Computed values

rhombohedral Sb; PET-OMat-S (machine-learned potential); volume of the conventional unit cell (hexagonal axes) 192.2 Å³; number of atoms in the cell 6; volume per atom 32.04 Å³
Fe2CoAlC in P4/mmm, no. 123; GGA-PBEsol; volume of the unit cell (Z = 1) 50.58 Å³
Zr3Ir6Fe2Co in C2/m, no. 12; r²SCAN (remark: doubtful: it relaxed to a cell whose proportions differ from the given one's by over 8%); volume of the conventional unit cell 368.6 Å³; number of atoms in the cell 24
Pt3B2 in R-3c, no. 167; r²SCAN; unit cell volume (hexagonal axes, Z = 6) 368.5 Å³